DFT (PBEsol) predicts that Na2Li2SnO4 (space group C2/m) has a unit cell volume (Z = 2) of 213.6 Å³ and a volume per atom of 11.87 Å³.
r2SCAN+rVV10 gives Nb2GeSiSb2 (space group No. 115) a unit cell volume (6 atoms) of 111.2 Å³ and a volume per atom of 18.53 Å³.
r2SCAN meta-GGA predicts that poyarkovite (Hg3OCl) has a unit cell volume (120 atoms) of 2798 Å³.
r2SCAN+rVV10 predicts that BiK3Te3 (space group No. 198) has a unit cell volume of 1084 Å³ and a number of atoms in the cell of 28.